Calculated properties

Ca3SiO (space group Imma), O vacancy / r²SCAN with HSE06 band edges (remark: further charges may be stable) / (+1/0) charge transition level above the VBM: 0.12 eV / (+1/0) charge transition level below the CBM: 0.47 eV
ZnNaP (space group No. 129), C incorporated on the P sublattice / DFT-HSE06 / (0/-1) charge transition level above the VBM: 0.35 eV / (0/-1) charge transition level below the CBM: 1.42 eV
Mo₅Bi₁₄O₃₆ (space group No. 5), vanadium incorporated on the Mo sublattice, Wyckoff position 4c at (0.16, 0.52, 0.9) / r²SCAN with HSE06 band edges (remark: further charges may be stable) / (+3/+1) charge transition level above the VBM: 0.82 eV / (+3/+1) charge transition level below the CBM: 2.82 eV
Zn2SiO4-III (space group Pnma), Zn on Si's site / DFT-HSE06 / (-1/-2) charge transition level above the VBM: 2.73 eV / (-1/-2) charge transition level below the CBM: 1.98 eV
Cd₂HgSeS₂ (space group No. 36), La incorporated on the Hg sublattice / r²SCAN+rVV10 with HSE06 band edges / (+1/0) charge transition level above the VBM: 1.38 eV / (+1/0) charge transition level below the CBM: 0.01 eV
tetragonal SrTiO3 (space group I4/mcm), Mg on Ti's site next to Sc on Ti's site / DFT-HSE06 (remark: sensitive to the host's soft mode; the perfect host can distort, which the reference lacks; Mg_Ti–Sc_Ti(-1) has rearranged away from the named sites; the host may rearrange around Mg_Ti–Sc_Ti(-1)) / (-1/-3) charge transition level above the VBM: 0.78 eV
quartz (silica) (space group No. 154), interstitial Na next to C incorporated on the O sublattice / DFT-HSE06 / (0/-1) charge transition level above the VBM: 4.34 eV / (0/-1) charge transition level below the CBM: 3.45 eV
Zn₃SeS₂ (space group No. 9), F incorporated on the Se sublattice / DD-RSH-CAM / (+1/-1) charge transition level above the VBM: 2.77 eV / (+1/-1) charge transition level below the CBM: 0.88 eV
Cu₂AgSbS₄ (space group No. 121), W incorporated on the Sb sublattice / DFT-HSE06 / (+1/0) charge transition level above the VBM: 0.71 eV / (+1/0) charge transition level below the CBM: 0.00 eV
palladium nitrate (space group No. 14), C incorporated on the O sublattice, 4e site (0.33, 0.19, 0.96) / r²SCAN+rVV10 with HSE06 band edges / (+1/0) charge transition level above the VBM: 0.86 eV / (+1/0) charge transition level below the CBM: 2.68 eV / (0/-1) charge transition level above the VBM: 2.14 eV / (0/-1) charge transition level below the CBM: 1.40 eV
Sr2PO3N (space group Pnma), S on N's site / DD-RSH-CAM / (+1/-1) charge transition level above the VBM: 4.60 eV / (+1/-1) charge transition level below the CBM: 2.08 eV
In₂SrSe₄ (space group No. 70), In on the Sr site, site (0.12, 0.37, 0.12), multiplicity 16, Wyckoff letter f / DFT-HSE06 (remark: further charges may be stable) / (+1/0) charge transition level above the VBM: 0.92 eV / (+1/0) charge transition level below the CBM: 1.64 eV / (0/-1) charge transition level above the VBM: 1.25 eV / (0/-1) charge transition level below the CBM: 1.31 eV
MoZnTeO₆ (space group No. 18), O self-interstitial / DFT-HSE06 / (+2/+1) charge transition level above the VBM: 0.96 eV / (+2/+1) charge transition level below the CBM: 3.17 eV / (+1/0) charge transition level above the VBM: 1.06 eV / (+1/0) charge transition level below the CBM: 3.07 eV / (0/-2) charge transition level above the VBM: 2.53 eV / (0/-2) charge transition level below the CBM: 1.60 eV
Ge₇Si₂₅ (space group No. 1), Ga incorporated on the Ge sublattice, 1a (1.0, 0.99, 0.25) / r²SCAN with HSE06 band edges / (0/-1) charge transition level above the VBM: 0.03 eV / (0/-1) charge transition level below the CBM: 1.03 eV
CdCu₂SiSe₃S (space group No. 8), vanadium incorporated on the Cu sublattice / r²SCAN with HSE06 band edges / (+2/+1) charge transition level above the VBM: 0.40 eV / (+2/+1) charge transition level below the CBM: 1.27 eV / (+1/0) charge transition level above the VBM: 1.64 eV / (+1/0) charge transition level below the CBM: 0.04 eV
GeS (space group P21/m), Cl on S's site / r²SCAN+rVV10 with HSE06 band edges (remark: The perfect crystal gains by a distortion that a defect or a carrier set off in another calculation, so it is probably unstable at 0 K, and these numbers are for the undistorted form) / (+1/0) charge transition level above the VBM: 0.46 eV / (+1/0) charge transition level below the CBM: 0.01 eV
Zn₂BaSi₂O₇ (space group No. 63), F incorporated on the O sublattice, 16h position, fractional coordinates 0.13, 0.31, 0.54 / r²SCAN with HSE06 band edges / (+1/-1) charge transition level above the VBM: 4.40 eV / (+1/-1) charge transition level below the CBM: 0.87 eV
Ba5Si2N6 (space group P212121), Si on N's site, site 4a at 0.14 0.56 0.56 / r²SCAN with HSE06 band edges (remark: further charges may be stable) / (+3/+2) charge transition level above the VBM: 0.71 eV / (+3/+2) charge transition level below the CBM: 1.76 eV / (+2/+1) charge transition level above the VBM: 1.11 eV / (+2/+1) charge transition level below the CBM: 1.36 eV / (+1/-1) charge transition level above the VBM: 1.52 eV / (+1/-1) charge transition level below the CBM: 0.95 eV
rutile (titanium dioxide), Cu incorporated on the Ti sublattice / DFT-HSE06 (remark: further charges may be stable) / (-1/-2) charge transition level above the VBM: 0.96 eV / (-1/-2) charge transition level below the CBM: 2.44 eV / (-2/-3) charge transition level above the VBM: 2.87 eV / (-2/-3) charge transition level below the CBM: 0.53 eV
palladium iodate (space group No. 61), interstitial Li / DD-RSH-CAM (remark: further charges may be stable) / (+1/0) charge transition level above the VBM: 2.86 eV / (+1/0) charge transition level below the CBM: 1.45 eV
gallium phosphide, P on the Ga site / r²SCAN with HSE06 band edges / (+2/+1) charge transition level above the VBM: 0.89 eV / (+2/+1) charge transition level below the CBM: 1.38 eV / (+1/0) charge transition level above the VBM: 1.29 eV / (+1/0) charge transition level below the CBM: 0.97 eV / (0/-1) charge transition level above the VBM: 1.83 eV / (0/-1) charge transition level below the CBM: 0.43 eV
PaRbS₃ (space group No. 221), Rb monovacancy / r²SCAN+rVV10 with HSE06 band edges (remark: further charges may be stable) / (+1/-1) charge transition level above the VBM: 0.03 eV / (+1/-1) charge transition level below the CBM: 2.10 eV
SrSi7N10 (space group Pc), Li on Sr's site / DFT-HSE06 (remark: further charges may be stable) / (0/-1) charge transition level above the VBM: 0.63 eV / (0/-1) charge transition level below the CBM: 4.69 eV
BaGe₂P₂ (space group No. 105), S incorporated on the P sublattice / DD-RSH-CAM / (+1/0) charge transition level above the VBM: 1.21 eV / (+1/0) charge transition level below the CBM: 0.01 eV